Simulation summary

Crystal  Space group  System  Theory  Result
copper scandium telluride CuScTe₂  C2/m  temp. 300 K  r²SCAN+rVV10  cubic anharmonic force as a percentage of the harmonic force at classical thermal displacements 23; four-phonon percentage of the total scattering rate of heat-carrying phonons 20; off-diagonal contribution to lattice thermal conductivity in percent 6
PtGeS₃  C2/m  temp. 300 K  r²SCAN+rVV10  cubic anharmonic force as a percentage of the harmonic force at classical thermal displacements 15; four-phonon percentage of the total scattering rate of heat-carrying phonons 11; off-diagonal contribution to lattice thermal conductivity in percent 0.00
rhombohedral graphite (carbon)  R3̄m  temp. 300 K  r²SCAN+rVV10  cubic anharmonic force as a percentage of the harmonic force at classical thermal displacements 8; off-diagonal contribution to lattice thermal conductivity in percent 0.00
KTbGeS₄  P2₁  temp. 600 K  r²SCAN+rVV10  cubic anharmonic force as a percentage of the harmonic force at classical thermal displacements 26; four-phonon percentage of the total scattering rate of heat-carrying phonons 18; off-diagonal contribution to lattice thermal conductivity in percent 28